Within r²SCAN+U, potassium vanadyl phosphate (P212121, no. 19) is found to have an electrons per atom (filled shells, K 3p) of 6.0, a band centre from the valence band top (filled shells, K 3p) of -12.02 eV, an electrons per atom (filled shells, V 3d) of 3.0, a band centre from the valence band top (filled shells, V 3d) of -3.08 eV, an electrons per atom (filled shells, P 3p) of 1.0 and a band centre from the valence band top (filled shells, P 3p) of -6.46 eV. Within DFT (r2SCAN), Zr3Rh2PtAl3 (P-62m, no. 189) is found to have an electrons per atom (filled shells, Zr 4d) of 2.9, a band centre from the Fermi level (filled shells, Zr 4d) of -2.49 eV, an electrons per atom (filled shells, Rh 4d) of 8.3, a band centre from the Fermi level (filled shells, Rh 4d) of -3.07 eV, an electrons per atom (filled shells, Pt 5d) of 9.0 and a band centre from the Fermi level (filled shells, Pt 5d) of -4.41 eV. Within DFT (r2SCAN), SrCu2In (R-3m, no. 166) is found to have an electrons per atom (filled shells, Cu 3d) of 9.8, a band centre from the Fermi level (filled shells, Cu 3d) of -3.06 eV, an electrons per atom (filled shells, In 5s) of 1.4, a band centre from the Fermi level (filled shells, In 5s) of -6.04 eV, an electrons per atom (filled shells, In 5p) of 3.2 and a band centre from the Fermi level (filled shells, In 5p) of -2.28 eV. Within r²SCAN+U, hexagonal Cs2NaFeF6 is found to have an electrons per atom (filled shells, Cs 5p) of 6.0, a band centre from the valence band top (filled shells, Cs 5p) of -5.06 eV, an electrons per atom (filled shells, Fe 3d) of 5.5, a band centre from the valence band top (filled shells, Fe 3d) of -4.98 eV, an electrons per atom (filled shells, F 2p) of 5.8 and a band centre from the valence band top (filled shells, F 2p) of -1.84 eV. Mg2Cu3Ge2 (C2/m, no. 12) was studied in DFT (r2SCAN), where its electrons per atom (filled shells, Cu 3d) equals 9.8, its band centre from the Fermi level (filled shells, Cu 3d) equals -3.60 eV, its electrons per atom (filled shells, Ge 4s) equals 1.7, its band centre from the Fermi level (filled shells, Ge 4s) equals -9.01 eV, its electrons per atom (filled shells, Ge 4p) equals 3.8 and its band centre from the Fermi level (filled shells, Ge 4p) equals -3.61 eV. La2Pt6Al (P-3m1) was studied in DFT (r2SCAN), where its electrons per atom (filled shells, Al 3p) equals 2.1 and its band centre from the Fermi level (filled shells, Al 3p) equals -4.08 eV. C6H18N2O10Te2V2 (P21/c) was studied in r²SCAN+U+rVV10, where its electrons per atom (filled shells, C 2p) equals 3.1, its band centre from the valence band top (filled shells, C 2p) equals -5.03 eV, its electrons per atom (filled shells, O 2p) equals 4.9, its band centre from the valence band top (filled shells, O 2p) equals -2.19 eV, its electrons per atom (filled shells, Te 5s) equals 1.4 and its band centre from the valence band top (filled shells, Te 5s) equals -7.73 eV. Within r²SCAN+rVV10, K2PuAl2Sb4 (C2/m) is found to have an electrons per atom (filled shells, Sb 5s) of 1.5, a band centre from the valence band top (filled shells, Sb 5s) of -8.67 eV, an electrons per atom (filled shells, Sb 5p) of 3.7 and a band centre from the valence band top (filled shells, Sb 5p) of -1.92 eV. Y2ScGa2 (C2/m) was studied in DFT (r2SCAN), where its electrons per atom (filled shells, Ga 4p) equals 2.6 and its band centre from the Fermi level (filled shells, Ga 4p) equals -1.63 eV. Within DFT (r2SCAN), Fe6Al2B (Fm-3m) is found to have an electrons per atom (filled shells, Fe 3d) of 6.8, a band centre from the Fermi level (filled shells, Fe 3d) of -3.02 eV, an electrons per atom (filled shells, Al 3p) of 2.6, a band centre from the Fermi level (filled shells, Al 3p) of -3.91 eV, an electrons per atom (filled shells, B 2p) of 2.8 and a band centre from the Fermi level (filled shells, B 2p) of -4.63 eV. Within r²SCAN+U, Ba2Fe2As4O11 (I4/mcm, no. 140) is found to have an electrons per atom (filled shells, Ba 5p) of 5.9, a band centre from the valence band top (filled shells, Ba 5p) of -10.70 eV, an electrons per atom (filled shells, Fe 3d) of 5.7, a band centre from the valence band top (filled shells, Fe 3d) of -5.36 eV, an electrons per atom (filled shells, As 4s) of 1.3 and a band centre from the valence band top (filled shells, As 4s) of -6.91 eV. Within DFT (r2SCAN), Hf3Rh2CuGaAl2 (Amm2) is found to have an electrons per atom (filled shells, Ga 4s) of 1.1, a band centre from the Fermi level (filled shells, Ga 4s) of -7.07 eV, an electrons per atom (filled shells, Ga 4p) of 2.5, a band centre from the Fermi level (filled shells, Ga 4p) of -3.23 eV, an electrons per atom (filled shells, Al 3p) of 2.4 and a band centre from the Fermi level (filled shells, Al 3p) of -3.24 eV. RbMnBr2Cl (R-3m, no. 166) was studied in r²SCAN+U+rVV10, where its electrons per atom (filled shells, Cl 3p) equals 5.7 and its band centre from the valence band top (filled shells, Cl 3p) equals -2.65 eV. Within DFT (r2SCAN), La2Rh4SnGe3 (P-4m2) is found to have an electrons per atom (filled shells, Sn 5s) of 1.3, a band centre from the Fermi level (filled shells, Sn 5s) of -7.94 eV, an electrons per atom (filled shells, Sn 5p) of 2.5, a band centre from the Fermi level (filled shells, Sn 5p) of -3.37 eV, an electrons per atom (filled shells, Ge 4s) of 1.4 and a band centre from the Fermi level (filled shells, Ge 4s) of -9.12 eV. Within r²SCAN+rVV10, BaMnSbF (P4/nmm, no. 129) is found to have an electrons per atom (filled shells, Ba 5p) of 6.0, a band centre from the valence band top (filled shells, Ba 5p) of -13.25 eV, an electrons per atom (filled shells, Mn 3d) of 5.5, a band centre from the valence band top (filled shells, Mn 3d) of -3.12 eV, an electrons per atom (filled shells, Sb 5s) of 1.7 and a band centre from the valence band top (filled shells, Sb 5s) of -9.06 eV. Within DFT (r2SCAN), La4CeN5 (I4, no. 79) is found to have an electrons per atom (filled shells, La 5d) of 1.4, a band centre from the Fermi level (filled shells, La 5d) of -2.51 eV, an electrons per atom (filled shells, La 4f) of 0.2, a band centre from the Fermi level (filled shells, La 4f) of -2.22 eV, an electrons per atom (filled shells, Ce 5d) of 1.6 and a band centre from the Fermi level (filled shells, Ce 5d) of -2.71 eV. Within DFT (r2SCAN), Sc8P3NSe3 (R-3m, no. 166) is found to have an electrons per atom (filled shells, Se 4p) of 4.8 and a band centre from the Fermi level (filled shells, Se 4p) of -4.72 eV. Within DFT (r2SCAN), Ca3Rh2In2 (Pbcm, no. 57) is found to have an electrons per atom (filled shells, Rh 4d) of 8.8, a band centre from the Fermi level (filled shells, Rh 4d) of -1.84 eV, an electrons per atom (filled shells, In 5s) of 1.5, a band centre from the Fermi level (filled shells, In 5s) of -5.68 eV, an electrons per atom (filled shells, In 5p) of 2.6 and a band centre from the Fermi level (filled shells, In 5p) of -1.98 eV. Within DFT (r2SCAN), PdAg3 (Pmmn, no. 59) is found to have an electrons per atom (filled shells, Pd 4d) of 9.6, a band centre from the Fermi level (filled shells, Pd 4d) of -2.09 eV, an electrons per atom (filled shells, Ag 4d) of 9.9 and a band centre from the Fermi level (filled shells, Ag 4d) of -4.55 eV. LiRhP (P4/nmm) was studied in DFT (r2SCAN), where its electrons per atom (filled shells, Rh 4d) equals 8.2, its band centre from the Fermi level (filled shells, Rh 4d) equals -4.01 eV, its electrons per atom (filled shells, P 3p) equals 3.8 and its band centre from the Fermi level (filled shells, P 3p) equals -4.73 eV. Within DFT (r2SCAN), Ti3IrPtIn3 (P-6, no. 174) is found to have an electrons per atom (filled shells, Ti 3d) of 2.9, a band centre from the Fermi level (filled shells, Ti 3d) of -2.18 eV, an electrons per atom (filled shells, Ir 5d) of 7.9, a band centre from the Fermi level (filled shells, Ir 5d) of -3.53 eV, an electrons per atom (filled shells, Pt 5d) of 8.9 and a band centre from the Fermi level (filled shells, Pt 5d) of -4.11 eV. Within DFT (r2SCAN), La2Ge (P-62m, no. 189) is found to have an electrons per atom (filled shells, La 5d) of 2.1, a band centre from the Fermi level (filled shells, La 5d) of -1.49 eV, an electrons per atom (filled shells, La 4f) of 0.1, a band centre from the Fermi level (filled shells, La 4f) of -1.08 eV, an electrons per atom (filled shells, Ge 4s) of 1.4 and a band centre from the Fermi level (filled shells, Ge 4s) of -7.82 eV. Within DFT (r2SCAN), ScTi3Co4 (P4/mmm) is found to have an electrons per atom (filled shells, Sc 3d) of 2.1, a band centre from the Fermi level (filled shells, Sc 3d) of -2.30 eV, an electrons per atom (filled shells, Ti 3d) of 2.9, a band centre from the Fermi level (filled shells, Ti 3d) of -2.26 eV, an electrons per atom (filled shells, Co 3d) of 7.8 and a band centre from the Fermi level (filled shells, Co 3d) of -2.46 eV. Within DFT (r2SCAN), YbPdGe (Imm2) is found to have an electrons per atom (filled shells, Ge 4s) of 1.2, a band centre from the Fermi level (filled shells, Ge 4s) of -8.77 eV, an electrons per atom (filled shells, Ge 4p) of 2.9 and a band centre from the Fermi level (filled shells, Ge 4p) of -2.78 eV. SrCuSi (P-6m2) was studied in DFT (r2SCAN), where its electrons per atom (filled shells, Cu 3d) equals 9.7, its band centre from the Fermi level (filled shells, Cu 3d) equals -3.11 eV, its electrons per atom (filled shells, Si 3p) equals 3.8 and its band centre from the Fermi level (filled shells, Si 3p) equals -1.82 eV. Within r²SCAN+U, La4Co3RuO12 (P-1, no. 2) is found to have an electrons per atom (filled shells, Ru 4d) of 5.6, a band centre from the valence band top (filled shells, Ru 4d) of -4.49 eV, an electrons per atom (filled shells, O 2p) of 4.9 and a band centre from the valence band top (filled shells, O 2p) of -2.96 eV. TlPdCl3 (Pm-3m, no. 221) was studied in DFT (r2SCAN), where its electrons per atom (filled shells, Tl 6s) equals 2.0, its band centre from the valence band top (filled shells, Tl 6s) equals -3.70 eV, its electrons per atom (filled shells, Tl 6p) equals 0.7, its electrons per atom (filled shells, Pd 4d) equals 8.7, its band centre from the valence band top (filled shells, Pd 4d) equals -2.39 eV and its electrons per atom (filled shells, Cl 3p) equals 5.4. SrRuVO6 (P3) was studied in DFT (r2SCAN), where its electrons per atom (filled shells, Ru 4d) equals 5.5, its band centre from the valence band top (filled shells, Ru 4d) equals -4.23 eV, its electrons per atom (filled shells, V 3d) equals 2.8, its band centre from the valence band top (filled shells, V 3d) equals -4.27 eV, its electrons per atom (filled shells, O 2p) equals 4.8 and its band centre from the valence band top (filled shells, O 2p) equals -3.21 eV. Within r²SCAN+U, CrZrF6 (I4/mmm, no. 139) is found to have an electrons per atom (filled shells, Cr 3d) of 4.2, a band centre from the valence band top (filled shells, Cr 3d) of -1.72 eV, an electrons per atom (filled shells, Zr 4d) of 1.5, a band centre from the valence band top (filled shells, Zr 4d) of -7.33 eV, an electrons per atom (filled shells, F 2p) of 5.6 and a band centre from the valence band top (filled shells, F 2p) of -6.38 eV. Ag3Zn2In2 (P-1, no. 2) was studied in DFT (r2SCAN), where its electrons per atom (filled shells, Ag 4d) equals 9.8, its band centre from the Fermi level (filled shells, Ag 4d) equals -5.21 eV, its electrons per atom (filled shells, Zn 3d) equals 10, its band centre from the Fermi level (filled shells, Zn 3d) equals -7.83 eV, its electrons per atom (filled shells, In 5s) equals 1.5 and its band centre from the Fermi level (filled shells, In 5s) equals -5.76 eV. Within r²SCAN+rVV10, C13H12N4O7 (P-1, no. 2) is found to have an electrons per atom (filled shells, C 2p) of 2.6, a band centre from the valence band top (filled shells, C 2p) of -5.22 eV, an electrons per atom (filled shells, H 1s) of 0.6, a band centre from the valence band top (filled shells, H 1s) of -6.22 eV, an electrons per atom (filled shells, O 2p) of 4.5 and a band centre from the valence band top (filled shells, O 2p) of -3.81 eV. Nb2Si (Pnma, no. 62) was studied in DFT (r2SCAN), where its electrons per atom (filled shells, Nb 4d) equals 4.3, its band centre from the Fermi level (filled shells, Nb 4d) equals -2.45 eV, its electrons per atom (filled shells, Si 3p) equals 2.8 and its band centre from the Fermi level (filled shells, Si 3p) equals -3.56 eV.